Calculated properties

GaSn₂Zr (I4/mmm) | PET-OMAD-S (machine-learned potential) | unit cell volume 166.1 Å³ | number of atoms in the cell 8
ZrVF6 (Fm-3m) | DFT-r2SCAN | conventional cell volume 539.5 Å³ | number of formula units Z 4
Br₃CuLiNa (P2₁/m) | DFT-r2SCAN | unit cell volume (Z = 2) 285.2 Å³
ordered MgS₀.₅Se₀.₅ (F4̄3m) | PET-OMat-S (machine-learned potential) | unit cell volume 1599 Å³ | number of atoms in the cell 64